{"formula": "Ti-Ni-Rh-Pt compound TiNiRhPt", "sg": "Pmmm, no. 47", "xc": "DFT-r2SCAN", "ΔH_f [eV/atom]": -0.76}
{"formula": "Sc3PdPt2Ga3", "sg": "P-62m", "xc": "DFT-r2SCAN", "reflectance at 450 nm [%]": 46, "reflectance at 550 nm [%]": 57, "reflectance at 633 nm [%]": 55, "reflectance at 650 nm [%]": 54}
{"formula": "Hf3Zn2Ga4", "sg": "C2/m", "xc": "DFT-r2SCAN", "Ga 4p orbital occupancy per atom": 2.6, "gallium 4p band centre (filled states only, Fermi level at zero) [eV]": -3.86}
{"formula": "barium yttrium oxide BaY5O8", "sg": "Pmn2_1, no. 31", "xc": "DFT-r2SCAN", "remark": "the magnetic order is undecided", "max. atomic moment [Bohr magnetons]": 0.10, "magnetization [T]": 0.06, "modulus of the electron spin polarization P(E_F) [%]": 32}
{"formula": "Ni2Rh3Pt4", "sg": "C2/m", "xc": "DFT-r2SCAN", "elastic constant C44 [GPa]": 137, "elastic constant C55 [GPa]": 96.1, "elastic constant C66 [GPa]": 132, "elastic constant C15 [GPa]": 22.3, "elastic constant C25 [GPa]": 8.0, "elastic constant C35 [GPa]": -23.6}
{"formula": "Na2Ni(NH3)2(NH2)4", "sg": "I4/m, no. 87", "xc": "r2SCAN+rVV10", "energy above the convex hull [meV per atom]": 0.0, "cohesive energy per atom [eV/atom]": 3.35, "ρ [g/cm3]": 1.70}
{"formula": "Ag20Ge10OS20", "sg": "P-1, no. 2", "case": "H in an interstitial position", "xc": "r2SCAN, against HSE06's band edges", "E_C − E_D [eV]": 0.51, "ionization energy of the deepest defect level, measured from the nearer band edge [eV]": 0.51, "acceptor level above the VBM [eV]": 1.15, "E_f(H_i⁺, E_F = E_VBM) [eV]": 0.42}
{"formula": "lithium thallium selenide LiTl3Se2", "sg": "C2/m, no. 12", "xc": "r2SCAN+rVV10", "energy above the convex hull [meV per atom]": 35, "cohesive energy per atom [eV/atom]": 2.99, "ρ [g/cm3]": 7.42, "DFT+SOC formation energy [eV/atom]": -0.588}
{"formula": "Mg6CdZnO8", "sg": "P4/mmm", "xc": "DFT-r2SCAN", "Cd 4d orbital occupancy per atom": 9.9, "cadmium 4d band centre (filled states only, valence band top at zero) [eV]": -7.42, "Zn 3d orbital occupancy per atom": 9.9, "zinc 3d band centre (filled states only, valence band top at zero) [eV]": -5.98, "O 2p orbital occupancy per atom": 5.5, "oxygen 2p band centre (filled states only, valence band top at zero) [eV]": -3.56}
{"formula": "tetragonal CdZnTe2 (112) [zincblende (110)]/rutile CoF2 (100), coincidence cell 3", "xc": "r2SCAN+rVV10 with HSE06 band edges", "valence-band offset (CdZnTe2 minus CoF2) [eV]": 1.90, "conduction-band offset (CdZnTe2 minus CoF2) [eV]": -1.54}
{"formula": "Li-Nb-Pt compound LiNbPt2", "sg": "P4/mmm, no. 123", "xc": "SCAN+rVV10", "remark": "doubtful", "average Fermi velocity [10⁵ m/s]": 6.209}
{"formula": "gallium nitride (GaN)", "case": "complex of a Sc substitutional on Ga and a Ga interstitial", "xc": "DFT-HSE06", "remark": "Sc_Ga–Ga_i(+3) has rearranged away from the named sites", "binding energy E_b (positive if bound) for Fermi level at the valence band maximum [eV]": 1.38, "binding energy E_b (positive if bound) for Fermi level in the middle of the gap [eV]": 1.38}
{"formula": "cesium rubidium gold oxide CsRbAu2O4", "sg": "Amm2, no. 38", "case": "at 2 GPa", "xc": "DFT-PBEsol", "frequency of the lowest Γ-point optical mode (negative values denote imaginary frequencies) [1/cm]": 52.50}
{"formula": "Sn3S2Se", "sg": "P4/mmm", "xc": "DFT-PBEsol", "ΔH_f [eV/atom]": -0.46}
{"formula": "Sr3ZrV2O9", "sg": "C2", "xc": "r2SCAN+U", "Weiss temperature [K]": 27}
{"formula": "hafnium tin sulfide Hf2SnS6", "sg": "P-3m1, no. 164", "case": "at 0.5 GPa", "xc": "HSE06+D3", "frequency of the lowest Γ-point optical mode (negative values denote imaginary frequencies) [1/cm]": 16.23}
{"formula": "Fe-Pt-Ni compound FePt2Ni", "sg": "I-4m2, no. 119", "case": "(100) surface, 3.7 Å slab", "xc": "PBEsol+DMFT", "largest long-lived d-shell local moment in the paramagnetic state [Bohr magnetons]": 2.940, "highest instantaneous on-site magnetic moment of the d electrons [Bohr magnetons]": 3.047}
{"formula": "ordered MgTe0.75Se0.25(001)", "sg": "P-4m2, no. 115", "case": "outermost layer a half-occupied layer of Mg, subsurface Te, Mg and Se, from the bulk band edges", "xc": "DFT-HSE06", "surface IP [eV]": 7.33}
{"formula": "gold aluminum tin selenide AuAlSnSe4", "sg": "C2, no. 5", "case": "I-4 site ordering", "xc": "B1WC", "median optical transition energy [eV]": 4.671}
{"formula": "W-Ni-Zn compound WNi14Zn", "sg": "P4/mmm, no. 123", "xc": "DFT-r2SCAN", "ρλ along the worst axis [×10⁻¹⁶ Ω m²]": 21.5, "transport spin polarisation [%]": 38}
{"formula": "Ti15In6Bi2As", "sg": "Fmmm", "xc": "DFT-HSE06", "calculated band gap [eV]": 0.00}
{"formula": "Gd3CCl3", "sg": "I4132", "xc": "DFT-r2SCAN", "principal EFG component V_zz at the Gd site [×10²¹ V/m²]": 12.2, "asymmetry parameter of the electric field gradient at Gd": 0.83, "unsigned quadrupole coupling constant (QCC) of Gd [MHz]": 376, "maximum gadolinium nuclear quadrupole resonance (NQR) frequency [MHz]": 209, "principal EFG component V_zz at the C site [×10²¹ V/m²]": -0.18, "asymmetry parameter of the electric field gradient at C": 0.57}
{"formula": "Ag3Cu3P2S8", "sg": "P1, no. 1", "case": "free holes", "xc": "r2SCAN with spin–orbit coupling", "600 K Seebeck coefficient when doped to 1e+18 carriers per cubic centimeter [μV/K]": 620, "600 K Seebeck coefficient when doped to 1e+19 carriers per cubic centimeter [μV/K]": 423, "600 K Seebeck coefficient when doped to 1e+20 carriers per cubic centimeter [μV/K]": 240, "600 K Seebeck coefficient when doped to 1e+21 carriers per cubic centimeter [μV/K]": 114}
{"formula": "Y-Sc-Co-Ga compound YScCo2Ga", "sg": "Imm2, no. 44", "xc": "DFT-r2SCAN", "unscreened plasma frequency [eV]": 2.21, "v_F,rms [×10⁵ m/s]": 2.15, "product of resistivity and mean free path [×10⁻¹⁶ Ω m²]": 23.8, "lowest plasma frequency ω_p [eV]": 1.61, "largest principal plasma frequency [eV]": 2.62, "resistivity × MFP along the best axis [×10⁻¹⁶ Ω m²]": 18.3}
{"formula": "scandium niobium germanide ScNbGe", "sg": "I4/mmm, no. 139", "xc": "DFT-r2SCAN", "volume per atom [Å³ per atom]": 18.9}
{"formula": "Ca5Rh19P12", "sg": "P-62m", "xc": "DFT-r2SCAN", "small-sphere absorption in water over the 400–700 nm range [μm²/μm³]": 14, "small-sphere absorption in water over the 700–1350 nm range [μm²/μm³]": 4.8}
{"formula": "CoB", "sg": "Pnma", "case": "dilute Bi solute", "xc": "DFT-r2SCAN", "Bi solution energy E_sol [eV]": 8.96, "E_sol(Bi) at the solubility limit [eV]": 8.96, "change in crystal volume on incorporating a single bismuth impurity [Å3]": 15.9}
{"formula": "indium iridium selenide InIrSe3", "sg": "R-3, no. 148", "case": "free holes", "xc": "r2SCAN with spin–orbit coupling", "remark": "The undoped crystal's own electrons and holes change the coefficient by 10 μV/K or more up to 10¹⁸ per cm³ at 300 K, up to 10²⁰ at 600 K and up to 10²⁰ at 900 K, and the second set's often at heavier doping and lower temperature too. Those values, of which some even have their sign reversed, hang on the gap, and on giving electrons and holes the same relaxation time. r2SCAN usually makes a gap too narrow. HSE06 gives these bands a gap of 0.73 eV", "900 K Seebeck coefficient when doped to 1e+18 carriers per cubic centimeter [μV/K]": -118, "900 K Seebeck coefficient when doped to 1e+19 carriers per cubic centimeter [μV/K]": -86, "900 K Seebeck coefficient when doped to 1e+20 carriers per cubic centimeter [μV/K]": 225, "900 K Seebeck coefficient when doped to 1e+21 carriers per cubic centimeter [μV/K]": 183}
{"formula": "Sc5InGe2", "sg": "I4/mcm", "xc": "DFT-r2SCAN", "electron population outside the atomic regions per formula unit": 0.21}
{"formula": "SiO2 (100) [P4_12_12]/cubic ZrO2 (110) stack", "xc": "r2SCAN+rVV10", "smallest cross-interface atomic separation [Å]": 1.62}
{"formula": "Ti-Fe-Pd compound TiFePd2", "sg": "I4/mmm, no. 139", "xc": "DFT-PBEsol", "elastic stiffness coefficient c12 [GPa]": 170.3, "elastic stiffness coefficient c13 [GPa]": 141.9, "elastic stiffness coefficient c33 [GPa]": 300.7, "elastic stiffness coefficient c44 [GPa]": 112.3, "maximum atom-resolved spin moment [Bohr magnetons]": 2.591, "ν_VRH": 0.297}
{"formula": "Hg6S5Se", "sg": "C222", "xc": "DFT-PBEsol", "Hill shear modulus [GPa]": 15.42, "polycrystalline Young's modulus (Hill) [GPa]": 42.52, "ν_VRH": 0.379, "polycrystalline longitudinal sound velocity [km s⁻¹]": 3.206, "transverse wave speed c_T in a polycrystalline solid [km s⁻¹]": 1.414, "Debye characteristic temperature from elastic data [K]": 160.6}